First-principles data

[r2SCAN] MgRhZn [Imma, orthorhombic]: energy above the hull (EAH) = 8 meV/atom, atomization energy per atom = 3.31 eV atom⁻¹, Fermi-level density of states = 0.36 per eV per atom, bare Sommerfeld coefficient = 2.55 mJ/(mol K²), D_calc = 6.84 g/cm3
[r2SCAN] FeCrN2 [I-42d, tetragonal]: energy above the hull (EAH) = 71 meV/atom, atomization energy per atom = 4.87 eV atom⁻¹, Fermi-level density of states = 0.28 per eV per atom, bare Sommerfeld coefficient = 2.64 mJ/(mol K²), D_calc = 5.21 g/cm3
[r2SCAN] LaIr2GaSi [P4/nmm, tetragonal]: energy above the hull (EAH) = 0.0 meV/atom, atomization energy per atom = 6.15 eV atom⁻¹, Fermi-level density of states = 0.62 per eV per atom, bare Sommerfeld coefficient = 7.35 mJ/(mol K²), D_calc = 11.38 g/cm3, heat of formation with spin-orbit effects included = -1.002 eV atom⁻¹
[r2SCAN] TaCr2B4 [Immm, orthorhombic]: energy above the hull (EAH) = 12 meV/atom, atomization energy per atom = 6.22 eV atom⁻¹, Fermi-level density of states = 0.42 per eV per atom, bare Sommerfeld coefficient = 6.93 mJ/(mol K²), D_calc = 8.70 g/cm3, heat of formation with spin-orbit effects included = -0.547 eV atom⁻¹
[r²SCAN+rVV10] Sr4Bi2N [I4/mmm, tetragonal]: energy above the hull (EAH) = 55 meV/atom, atomization energy per atom = 3.56 eV atom⁻¹, Fermi-level density of states = 0.49 per eV per atom, bare Sommerfeld coefficient = 7.98 mJ/(mol K²), D_calc = 5.82 g/cm3, heat of formation with spin-orbit effects included = -1.048 eV atom⁻¹
[r2SCAN] Ba2CuOsO6 [I4/mmm, tetragonal]: energy above the hull (EAH) = 16 meV/atom, atomization energy per atom = 5.26 eV atom⁻¹, Fermi-level density of states = 0.60 per eV per atom, bare Sommerfeld coefficient = 14.3 mJ/(mol K²), D_calc = 7.78 g/cm3, heat of formation with spin-orbit effects included = -1.951 eV atom⁻¹
[r2SCAN] SrLaIr2Ga2 [P-3m1]: energy above the hull (EAH) = 20 meV/atom, atomization energy per atom = 4.99 eV atom⁻¹, Fermi-level density of states = 0.61 per eV per atom, bare Sommerfeld coefficient = 8.64 mJ/(mol K²), D_calc = 9.03 g/cm3, heat of formation with spin-orbit effects included = -0.692 eV atom⁻¹
[r2SCAN] La2AgZn7 [P-4m2, tetragonal]: energy above the hull (EAH) = 24 meV/atom, atomization energy per atom = 2.44 eV atom⁻¹, Fermi-level density of states = 0.77 per eV per atom, bare Sommerfeld coefficient = 18.3 mJ/(mol K²), D_calc = 7.09 g/cm3
[r2SCAN] Ag4AuZn2 [Pbam, orthorhombic]: energy above the hull (EAH) = 71 meV/atom, atomization energy per atom = 2.57 eV atom⁻¹, Fermi-level density of states = 0.28 per eV per atom, bare Sommerfeld coefficient = 4.69 mJ/(mol K²), D_calc = 10.67 g/cm3, heat of formation with spin-orbit effects included = -0.021 eV atom⁻¹
[r2SCAN] TiCoGa [P-62m, hexagonal]: energy above the hull (EAH) = 47 meV/atom, atomization energy per atom = 4.55 eV atom⁻¹, Fermi-level density of states = 0.51 per eV per atom, bare Sommerfeld coefficient = 3.57 mJ/(mol K²), D_calc = 7.27 g/cm3
[r2SCAN] Sc2PtGe [P21/m]: energy above the hull (EAH) = 0.0 meV/atom, atomization energy per atom = 5.55 eV atom⁻¹, Fermi-level density of states = 0.12 per eV per atom, bare Sommerfeld coefficient = 1.16 mJ/(mol K²), D_calc = 7.78 g/cm3, heat of formation with spin-orbit effects included = -1.133 eV atom⁻¹
[r2SCAN] Ba6Tl5 [Immm]: energy above the hull (EAH) = 13 meV/atom, atomization energy per atom = 2.54 eV atom⁻¹, Fermi-level density of states = 0.43 per eV per atom, bare Sommerfeld coefficient = 11.0 mJ/(mol K²), D_calc = 6.60 g/cm3, heat of formation with spin-orbit effects included = -0.536 eV atom⁻¹